r2SCAN+U+rVV10 run on Mn2SrO4 (P-1, triclinic) finished: volume of the conventional unit cell (14 atoms) = 184.1 Å³
LDA run on CuAu-I AlGaAs2 finished: unit cell volume (4 atoms) = 89.08 Å³, volume per atom = 22.27 Å³
PET-OMat-S (machine-learned potential) run on In2Ag3Cu3 (R-3m, rhombohedral) finished: cell volume V (hexagonal axes, Z = 3) = 402.3 Å³, volume per atom = 16.76 Å³
r2SCAN+rVV10 run on Sr4Ba2Sb3O2 (I4/mmm, tetragonal) finished: volume of the unit cell = 691.5 Å³, number of formula units Z = 2
PBE run on rhombohedral BiAlO3 (R3c) finished: cell volume (hexagonal axes, Z = 6) = 342.7 Å³
r2SCAN run on ZrMnGe (P-62m) finished: unit-cell volume (Z = 3) = 154.5 Å³
optB88-vdW run on AlSc3N4 (R-3m, rhombohedral) finished: unit-cell volume (hexagonal axes) = 256.4 Å³, number of atoms in the cell = 24
PBEsol run on CoIrPd6Zn8 (I4/mmm) finished: unit cell volume (32 atoms) = 428.7 Å³, volume per atom = 13.40 Å³
WC run on cubic diamond (C) finished: volume of the conventional unit cell (8 atoms) = 44.94 Å³
r2SCAN run on ScTm2Na3O6 (C2/m, monoclinic) finished: cell volume (Z = 2) = 303.8 Å³
r2SCAN+U run on CoB2O4 (Imm2, orthorhombic) finished: unit cell volume = 235.2 Å³, number of formula units Z = 4
PBE run on Hg3SeTe2 (Imm2, orthorhombic) finished: unit cell volume (Z = 2) = 417.2 Å³
PBE0 run on Fe5Eu3O12 garnet finished: unit cell volume (Z = 8) = 1944 Å³
LDA run on TaWSe3Te (P3m1, trigonal) finished: cell volume (6 atoms) = 127.3 Å³
PET-MAD-S 1.6 (machine-learned potential) run on Zr3Hf3N4O6 (Cm, monoclinic) finished: cell volume V = 452.3 Å³, number of atoms in the cell = 32
r2SCAN run on Ba2MgAg3Sn4 (P-4m2) finished: cell volume V (10 atoms) = 273.4 Å³
r2SCAN run on AlPtGe (F-43m, cubic) finished: volume of the unit cell = 208.2 Å³, number of atoms in the cell = 12
PBEsol run on AlMg (Fd-3m, cubic) finished: unit-cell volume = 304.7 Å³, number of atoms in the cell = 16
MACE-MPA-0 (machine-learned potential) run on MgYZn2Hg (I-4m2) finished: unit-cell volume (10 atoms) = 210.2 Å³
r2SCAN run on WPd4 (I4/m) finished: unit cell volume (Z = 2) = 148.0 Å³, volume per atom = 14.80 Å³
LDA run on SiSe3 (P21/m, monoclinic) finished: conventional cell volume (8 atoms) = 181.2 Å³
r2SCAN run on W2SrBa2O9 (R-3m, rhombohedral) finished: cell volume V (hexagonal axes, Z = 3) = 581.0 Å³
PBEsol run on HAlO2 (Pmn21) finished: volume of the conventional unit cell = 55.98 Å³, number of atoms in the cell = 8
r2SCAN+rVV10 run on BaB2S (P4/mmm) finished: unit cell volume (12 atoms) = 227.9 Å³
r2SCAN+rVV10 run on C10H4Cl5NO2S (P-1, triclinic) finished: volume of the conventional unit cell (Z = 2) = 679.0 Å³, volume per atom = 14.76 Å³
PET-OMat-S (machine-learned potential) run on Zr3Fe2Au (P4/mmm) finished: volume of the conventional unit cell = 104.2 Å³, number of formula units Z = 1
GFN1-xTB (tight binding) run on Cu8Au (I4/mmm, tetragonal) finished: unit-cell volume (18 atoms) = 260.4 Å³
r2SCAN+rVV10 run on AlLaN2 (I-42d, tetragonal) finished: unit cell volume = 223.4 Å³, number of atoms in the cell = 16, volume per atom = 13.96 Å³
r2SCAN run on Ir4LaB4 (P42/n, tetragonal) finished: conventional cell volume = 235.8 Å³, number of formula units Z = 2
PBE run on SnHfSr2O6 (I4/m, tetragonal) finished: unit-cell volume = 279.5 Å³, number of formula units Z = 2
r2SCAN run on GaIr (P213, cubic) finished: unit cell volume = 115.0 Å³, number of formula units Z = 4
PBEsol run on Al2YLaO6 (P4/mmm, tetragonal) finished: cell volume V (10 atoms) = 103.6 Å³